Simulation summary

ordered Ta₀.₂₅Nb₀.₇₅VAl in Pmm2, no. 25 / r2SCAN meta-GGA / longest distance from Al to its first shell of neighbours: 3.040 Å